Simulation summary

HSE06 run on Na3Li3MnBr8 [No. 166] finished: calculated band gap Eg = 4.98 eV
HSE06 run on Zn3Ga2(SeO3)6 [No. 14] finished: calculated band gap Eg = 5.60 eV